First-principles data

When changchengite (BiIrS) is calculated with hybrid DFT (HSE06) (remark: doubtful: it includes the strain energy of another functional's geometry), the ΔH_f is -0.41 eV/atom.
When GaMg2 (P-62m) is calculated with DFT (r2SCAN), the unscreened free-electron (Drude) plasma energy is 5.46 eV, the lowest bare plasma energy over all polarisations is 3.89 eV, the lowest plasmon frequency is 12.67 eV, the LSPR quality factor −ε′/ε″ (λ = 633 nm) is 0.42, the solar absorptivity of the opaque material is 27 % and the visible light transmission (VLT) through a 10 nm film is 9 %.